Computed values

With DFT-r2SCAN, we obtain for Ba2MnAlN3 [P-1] a ΔE_f of -0.9 eV/atom.